Computed values

Compound  Space group  Case  Theory  Static refractive index (HSE06, independent-particle approximation)  Static-limit birefringence Δn(0) at the HSE06 independent-particle level
ZnAl4As4Se  R3m  wavelength: 589  HSE06 with independent particles, at long wavelengths  2.71  0.012